DFT results

formula, symmetry, system, method, result
Cu2HgPbTe4, I-42m, -, DFT (r2SCAN), "near-Fermi-level density of states (DOS, window half-width ≈ 0.2 eV) 0.238 states/eV per atom"
In4BAs4Sb, #160, -, DFT-PBEsol, "near-Fermi-level density of states (DOS, window half-width ≈ 0.2 eV) 0.071 states/eV per atom"
ruthenium monoboride, #71, -, DFT-PBEsol, "near-Fermi-level density of states (DOS, window half-width ≈ 0.2 eV) 0.295 states/eV per atom; average electron speed at the Fermi level 6.385 10⁵ m/s; G_VRH 157.7 GPa; modulus of elasticity (Hill average) 404.9 GPa; Poisson's ratio (Voigt–Reuss–Hill average) 0.284; longitudinal sound velocity vl (polycrystalline) 7.543 km s⁻¹"
Ca3Ag, Pm-3m, -, DFT (LDA), "near-Fermi-level density of states (DOS, window half-width ≈ 0.2 eV) 0.970 states/eV per atom; average electron speed at the Fermi level 2.867 10⁵ m/s"
MgIr4, -, "(110)-cut slab, slab thickness ca. 13 Å, Miller indices {210} in the underlying cubic lattice, Cu substitution at the outermost Ir positions", DFT (r2SCAN), "near-Fermi-level density of states (DOS, window half-width ≈ 0.2 eV) 0.776 states/eV per atom"
NiCu3Al3, #160, "(11-20) face, 4.0-Å-thick slab", DFT (LDA), "near-Fermi-level density of states (DOS, window half-width ≈ 0.2 eV) 0.617 states/eV per atom"
Co3AgRu3, #107, -, DFT-PBEsol, "near-Fermi-level density of states (DOS, window half-width ≈ 0.2 eV) 1.222 states/eV per atom; spin polarisation of the electronic states near the Fermi level -20.09 %; largest atomic spin magnetic moment 1.663 Bohr magnetons"
LaTi2Ga4, #139, -, HISS, "near-Fermi-level density of states (DOS, window half-width ≈ 0.2 eV) 0.496 states/eV per atom"
Nb4CrOsB4, #83, -, PBEsol+SOC, "near-Fermi-level density of states (DOS, window half-width ≈ 0.2 eV) 0.493 states/eV per atom"
UWC2, Pnma, "(001) surface, 5.5 Å film", r2SCAN+D3(BJ), "near-Fermi-level density of states (DOS, window half-width ≈ 0.2 eV) 0.953 states/eV per atom"
Y3IrZn2Al3, #189, -, DFT (r2SCAN), "near-Fermi-level density of states (DOS, window half-width ≈ 0.2 eV) 0.800 states/eV per atom"
NiCu, #38, -, r2SCAN+rVV10, "near-Fermi-level density of states (DOS, window half-width ≈ 0.2 eV) 0.933 states/eV per atom; spin polarisation of the electronic states near the Fermi level -61.62 %; largest atomic spin magnetic moment 0.520 Bohr magnetons"
ZrTa5C4, #156, -, hybrid DFT (HSE06), "near-Fermi-level density of states (DOS, window half-width ≈ 0.2 eV) 0.457 states/eV per atom"
Zn3PdAg, #15, -, r2SCAN-L, "near-Fermi-level density of states (DOS, window half-width ≈ 0.2 eV) 0.289 states/eV per atom"
Pt5SiAs, #123, lattice parameters set to Ni5SiAs values, hybrid DFT (HSE06), "near-Fermi-level density of states (DOS, window half-width ≈ 0.2 eV) 0.276 states/eV per atom"
CoNiAl2, #123, -, r2SCAN+rVV10, "near-Fermi-level density of states (DOS, window half-width ≈ 0.2 eV) 0.520 states/eV per atom; average electron speed at the Fermi level 3.802 10⁵ m/s"